First-principles data

Crystal; Space group; Theory; Mean electron effective mass [electron masses]
CaV5O7; P21/c; r²SCAN+U; 11.00